Simulation summary

La<sub>2</sub>TaS<sub>6</sub> (P2<sub>1</sub>/c) | DFT-HSE06 | calculated band gap with spin-orbit coupling: 0.00 eV
B20 RhSn | DFT-r2SCAN | calculated band gap with spin-orbit coupling: 0.00 eV
Th<sub>2</sub>C<sub>3</sub> (I-43d) | DFT-r2SCAN | calculated band gap with spin-orbit coupling: 0.00 eV; vs measured: band gap 0 eV (a metal, no gap)
Pb<sub>25</sub>Mg<sub>7</sub>Se<sub>8</sub>S<sub>24</sub> (R3m) | DFT-HSE06 | calculated band gap with spin-orbit coupling: 0.66 eV
ordered Hf<sub>0.5</sub>Zr<sub>0.5</sub> (P-6m2) | DFT-r2SCAN | calculated band gap with spin-orbit coupling: 0.00 eV
IrPtSi<sub>4</sub> (I4<sub>1</sub>/amd) | DFT-r2SCAN | calculated band gap with spin-orbit coupling: 0.00 eV
(Ga<sub>0.75</sub>Y<sub>0.25</sub>)<sub>2</sub>O<sub>3</sub> (C2/m), chemically disordered alloy | DFT-HSE06 (remark: The cell didn't keep the structure that is given, since its atoms lie 0.33 Å (rms) from their sites, so its values are those of a distorted form) | calculated band gap with spin-orbit coupling: 4.19 eV
Sn<sub>2</sub>P (Cmcm) | DFT-r2SCAN | calculated band gap with spin-orbit coupling: 0.00 eV
BiPd2Te2 (P63/mmc) | DFT-HSE06 | calculated band gap with spin-orbit coupling: 0.00 eV
V2RhPd2Pt (Pmc21) | DFT-r2SCAN | calculated band gap with spin-orbit coupling: 0.00 eV
Ni<sub>5</sub>Pt<sub>6</sub>Ga (Cmmm) | DFT-r2SCAN | calculated band gap with spin-orbit coupling: 0.00 eV
TiMnIrZn (F-43m) | DFT-r2SCAN | calculated band gap with spin-orbit coupling: 0.00 eV